Calculated properties

Ag2RbSbS4 (P3221) (on the r2SCAN+rVV10 structure) was studied in DD-RSH-CAM with spin-orbit coupling, where its calculated band gap equals 2.38 eV.
Within r2SCAN+rVV10, RbSiHSe3 (C2/m) is found to have a hole mass (along b) of 0.77 m_e, a hole mass (at 14° from the normal to the ab plane) of 0.97 m_e and a hole mass (at 14° from a) of 1.8 m_e.
ordered BeSn0.5Ge0.5As2 (I-4) (at 600 K) was studied in r²SCAN, where its lattice thermal conductivity equals 13 W/(m K), its isotopically pure lattice thermal conductivity equals 14 W/(m K), its lattice thermal conductivity in 100 nm grains equals 6.0 W/(m K), its lattice thermal diffusivity equals 7.1 mm²/s, its isochoric heat capacity equals 1.89 MJ/(m³ K) and its heat capacity weighted anharmonic linewidth percent of frequency equals 0.95.
Within r2SCAN+rVV10, amorphous As7Se60S33 (remark: a learned potential made the glass; this method failed its lab check; its conductivities tend to be low) is found to have a Allen-Feldman thermal conductivity (600 K) of 0.122 W/(m K).
Within r2SCAN + spin-orbit coupling, holes in the valence band of K2OHBr (P21/m) (remark: The holes are so heavy that they may hop rather than move in bands, which the calculation assumes) is found to have a Seebeck coefficient at 600 K (doping 1e+18 per cm³) of 863 μV/K, a Seebeck coefficient at 600 K (doping 1e+19 per cm³) of 664 μV/K, a Seebeck coefficient at 600 K (doping 1e+20 per cm³) of 466 μV/K and a Seebeck coefficient at 600 K (doping 1e+21 per cm³) of 269 μV/K.
Within PBEsol, In2CaSiO6 (Cc) (-3.6% biaxial strain in the (001) plane, other dimensions held) is found to have an electron effective mass of 0.34 m_e.
Si13Se2 (P-4m2) was studied in r2SCAN+rVV10, where its density equals 2.73 g/cm³, its energy above competing phases equals 39 meV/atom and its cohesive energy equals 4.60 eV/atom.
Within r²SCAN, a Ru6ScP4(10-10) slab (P-6m2) (outermost layer 2 P, subsurface Ru and, on the other side, outermost layer Ru, subsurface 2 Ru) is found to have a mean surface energy of 2.41 J/m² and a mean tensile surface stress averaged over directions of 1.5 N/m.